Al2 Fe2 O9 Sb2 in #55 by Boltzmann equation in r²SCAN+U -> share of the lattice thermal conductivity that is tunnelling between modes in r2SCAN+U at 300 K 4.82 %, mean width of the phonons, as a share of their frequency, in r2SCAN+U at 300 K 1.4 %